DFT results

When Hf2Pd on c-BN(001) is calculated with r2SCAN with HSE06 band edges (remark: this method failed its lab check), the electron barrier is 2.89 eV and the hole barrier is 2.89 eV. We ran r2SCAN+rVV10 on a triclinic Sb₈Se₃S₉(011) slab [P1̄] (terminated by 2 S over Se) and found that its filled surface states above valence top is 0.12 eV and its tensile surface stress averaged over directions is 0.2 N/m. We ran r2SCAN meta-GGA on orthorhombic InThH [Cmcm] and found that its width of hyperbolic range is 0.00 eV and its mean interband ε2 from 800 to 2500 nm is 37. When CeCo2GeN [Cmcm] is calculated with r2SCAN meta-GGA, the resistivity times mean free path along worst axis is 40.6 ×10⁻¹⁶ Ω m². We ran r2SCAN meta-GGA on orthorhombic Li₄CaB₂O₆ [Pnnm] and found that its strongest infrared line is 1232 cm-1, its strongest infrared line's intensity is 1742 km/mol, its total infrared intensity is 8048 km/mol and its highest polar longitudinal frequency is 1394 cm-1. When monoclinic In₄Ag₄Ba₃ [C2/m] is calculated with r2SCAN meta-GGA, the mean Bader basin volume (Ba) is 29.9 Å³, the mean Bader basin volume (Ag) is 28.8 Å³ and the mean Bader basin volume (In) is 32.1 Å³. We ran r2SCAN meta-GGA on trigonal Cu₄Pt₅ [P3̄m1] and found that its density is 16.43 g/cm³, its energy above competing phases is 10 meV/atom, its cohesive energy is 5.05 eV/atom and its states at Fermi level is 0.59 per eV per atom. We ran r2SCAN meta-GGA on cubic Pu₃CdK₄O₁₂ [Im3̄m] and found that its effective density of valence states at 300 K is 3.3e+19 per cm³, its distance to the next valence band of its spin is 0.26 eV and its distance to the valence top of the other spin is 1.13 eV.